K$_{2}$PdO$_{2}$ [Immm] by r2SCAN -> vibrational entropy (50 K) 12.0 J/(mol K), vibrational entropy (100 K) 43.5 J/(mol K), vibrational entropy (200 K) 99.0 J/(mol K), vibrational entropy (298 K) 139.5 J/(mol K), vibrational entropy (600 K) 220.0 J/(mol K), vibrational entropy (1000 K) 282.0 J/(mol K)